Computed values

| Crystal | Symmetry | Method | Result |
|---|---|---|---|
| Al3Cu2 | #164 | r2SCAN | unit cell volume 72.70 Å³; number of formula units Z 1; volume per atom 14.54 Å³ |
| Zn2AgLa | #166 | r²SCAN+SOC | unit cell volume (hexagonal axes, 12 atoms) 262.1 Å³ |
| BaFrCl3 | #140 | r²SCAN+rVV10 | unit cell volume (Z = 4) 793.0 Å³ |
| orthorhombic copper germanate | - | B3LYP | unit-cell volume 142.0 Å³; number of formula units Z 2 |
| WSe2 | P42/mnm | PET-OMat-S (machine-learned potential) | cell volume (Z = 2) 131.7 Å³ |
| NbSi7C8 | #156 | PET-OMat-S (machine-learned potential) | volume of the conventional unit cell 175.3 Å³; number of formula units Z 1 |
| SrFe2ZrO6 | P4/mmm | PBEsol | conventional cell volume 102.4 Å³; number of formula units Z 1; volume per atom 10.24 Å³ |
| Ni3Al (trinickel aluminide) | #194 | EAM (force field) | unit-cell volume 87.66 Å³; number of atoms in the cell 8 |
| WNaK2F6 | #225 | PET-OMat-S (machine-learned potential) | cell volume (40 atoms) 665.7 Å³; volume per atom 16.64 Å³ |
| Sn4Sc5 | #193 | r2SCAN | unit cell volume 414.9 Å³; number of formula units Z 2 |
| Sb4SeTe5 | P-1 | PBE+D3(BJ) | unit-cell volume 305.8 Å³; number of formula units Z 1; volume per atom 30.58 Å³ |
| Ni2MoTaTi2 | #99 | HSE06 | volume of the unit cell 86.97 Å³; number of atoms in the cell 6; volume per atom 14.50 Å³ |
| paraelectric antimony sulfoiodide | - | r²SCAN0 | volume of the conventional unit cell 378.6 Å³; number of atoms in the cell 12; volume per atom 31.55 Å³ |
| CuGaC | F-43m | BLYP | unit cell volume (12 atoms) 145.7 Å³ |
| Ti3Ru3C4 | P3m1 | HSE03 | cell volume V 121.8 Å³; number of formula units Z 1 |
| Zn8AgSc3 | #156 | vdW-DF2 | unit-cell volume 206.2 Å³; number of formula units Z 1 |
| Ga3NiSr | #107 | r2SCAN | cell volume 191.1 Å³; number of formula units Z 2 |
| Cr3Ge | Pm-3n | SevenNet-0 (machine-learned potential) | cell volume (Z = 2) 96.33 Å³ |
| ZrSi2 (zirconium disilicide) | #11 | HISS+SOC | unit-cell volume (Z = 2) 98.59 Å³ |
| HfSi3O8 | #65 | PET-OMat-S (machine-learned potential) | cell volume 220.4 Å³; number of atoms in the cell 24 |
| perovskite OsNaO3 | - | PBEsol | cell volume V (Z = 4) 215.0 Å³ |
| Ac4AsP3 | Pm-3m | r²SCAN+rVV10 | conventional cell volume (8 atoms) 252.7 Å³ |
| In3AlSb4 | P2/m | r2SCAN | unit cell volume 217.0 Å³; number of formula units Z 1 |
| Zn3PBrI2 | #6 | PBEsol | unit cell volume (7 atoms) 195.2 Å³ |